Computed values

isotropic Eliashberg theory in PBEsol predicts that PtSbTe (P2₁3) has a superconducting critical temperature Tc from the isotropic Eliashberg equations of 1.0 K. isotropic Eliashberg theory in PBEsol predicts that Ba₂Tl₃Ga (Cm) has a superconducting critical temperature Tc from the isotropic Eliashberg equations of 0.0 K. isotropic Eliashberg theory in PBEsol predicts that NaZnSb (P4/nmm) has a superconducting critical temperature Tc from the isotropic Eliashberg equations of 1.3 K. isotropic Eliashberg theory in r²SCAN predicts that D022-TiGa₃ (I4/mmm) has a superconducting critical temperature Tc from the isotropic Eliashberg equations of 0.0 K. isotropic Eliashberg theory in PBEsol gives ThGe (Fm3̄m) a superconducting critical temperature Tc from the isotropic Eliashberg equations of 0.0 K. isotropic Eliashberg theory in PBEsol predicts that RaBaPt (R3m) has a superconducting critical temperature Tc from the isotropic Eliashberg equations of 0.0 K. isotropic Eliashberg theory in PBEsol gives ScNb₂Ru₃ (P3̄m1) a superconducting critical temperature Tc from the isotropic Eliashberg equations of 2.0 K. isotropic Eliashberg theory in PBEsol gives RaPdAs2 (Cmcm) a superconducting critical temperature Tc from the isotropic Eliashberg equations of 0.5 K.